the CdS/MgSe heterojunction, (001) orientation, at the in-plane lattice constant of MgS0.75Te0.25 was studied in HSE06 + SOC, where its CBO (MgSe − CdS) equals 1.24 eV, its VBO (CdS − MgSe) equals 0.185 eV, its theoretical band gap Eg of CdS equals 2.11 eV and its theoretical band gap Eg of MgSe equals 3.53 eV.